Calculated properties

Calculations on TaNbPd6 [P21/m] (pressure: 4 GPa) with DFT (r2SCAN) yield a DOS within ~0.4 eV of EF of 0.518 states/eV per atom.

With r2SCAN+rVV10, we obtain for Sr8AsP3Cl4 [R-3m] a mean Bader basin volume V_Bader of Sr of 20.4 Å^3, a mean Bader basin volume V_Bader of As of 43.9 Å^3, a mean Bader basin volume V_Bader of P of 41.9 Å^3 and a mean Bader basin volume V_Bader of Cl of 35.9 Å^3.